First-principles data

crystal	symmetry	theory	result
Li3ErCl6	P321	r2SCAN+rVV10	conventional cell volume 622.8 Å³; number of formula units Z 3; volume per atom 20.76 Å³
TaTiVN3	P-6	r²SCAN	conventional cell volume 62.33 Å³; number of formula units Z 1